r²SCAN+rVV10 predicts that Si2N2O(110) (Cmc2_1)/TaC(100) (Fm-3m) (remark: an idealized interface; this method failed its lab check) has an inverse interfacial capacitance density including ionic relaxation of -2.6 m²/F and a ΔEOT (relaxed ions) of -0.9 Å. r²SCAN+rVV10 gives Fd-3m La2Zr2O7(110) on Fm-3m NiSi2(110) (remark: an idealized interface; this method failed its lab check) an inverse interfacial capacitance density including ionic relaxation of 1.9 m²/F and a ΔEOT (relaxed ions) of 0.6 Å.